First-principles data

r2SCAN predicts that potassium osmium niobium oxide (K$_8$Os$_3$Nb$_5$O$_{24}$) [I4/mmm, tetragonal] has an E$_{form}$ of -2.29 eV/atom.
r2SCAN gives LaIr2SnSb [P4/nmm] a Fermi-level DOS projected onto Sb 5p orbitals (per eV per Sb atom) of 0.28.
HSE06 predicts that radium praseodymium niobium oxide (Ra$_2$PrNbO$_6$) [C2/m, monoclinic] (remark: 4f levels left out) has a calculated energy gap of 4.42 eV.
r2SCAN gives zirconium niobium aluminum carbide (ZrNbAlC) [P$\bar{6}$m2, hexagonal] an incompressibility of 159 GPa.
HSE06 gives the (110) surface of magnesium zinc selenide (MgZn$_3$Se$_4$) [P$\bar{4}$3m, cubic] (Zn$_2$Se$_2$-terminated, with MgZnSe$_2$ beneath, from the bulk band edges) a CBM depth below vacuum of 3.95 eV.
the study of doping limits (r²SCAN, against HSE06's band edges) predicts that LiAl$_3$As$_2$Te$_2$ [P$\bar{4}$m2, tetragonal] has a p-type doping limit above the VBM of 0.20 eV and an n-type Fermi-level pinning position below the conduction band edge of 0.33 eV.
r²SCAN with HSE06 band edges predicts that a lithium atom occupying a zinc lattice site in MgZn$_2$(AsO$_4$)$_2$ [P2$_1$/c, monoclinic] (remark: further charges may be stable) has a (0/-1) acceptor level above the valence band of 1.53 eV and a (0/-1) acceptor level below the conduction band of 3.36 eV.
vdW-DF2 predicts that lithium zinc indium selenide (LiZn$_2$InSe$_4$) [I$\bar{4}$2m, tetragonal] (remark: without LO-TO splitting) has a highest-frequency Γ mode without LO–TO splitting of 345 cm⁻¹.
r²SCAN+SOC gives strontium nickel fluoride (Sr$_2$NiF$_8$) [C2/m, monoclinic] a spin splitting of the valence band of 0.00 meV, a valence-band spin-splitting strength α$_v$ of 0.00 eV Å, a conduction-band spin splitting of 0.00 meV and a conduction-band spin-splitting constant α of 0.00 eV Å.
HSE06 gives gold gallium selenide (AuGaSe$_2$) [Ibam, orthorhombic] a calculated direct gap E$_g$^dir of 1.05 eV.
r2SCAN gives calcium platinum antimonide (Ca$_3$Pt$_8$Sb) [R3m, rhombohedral] a nearest-neighbour Pt–Pt distance of 2.67 angstrom, a NN Pt–Sb separation of 2.75 angstrom and a NN Ca–Pt separation of 3.03 angstrom.
r2SCAN predicts that Heusler Co$_2$FeGe [Fm$\bar{3}$m, cubic] has a mean α$_L$ (1000 K) of 10.4 ×10⁻⁶ K⁻¹ and a mean α$_L$ (1300 K) of 10.4 ×10⁻⁶ K⁻¹.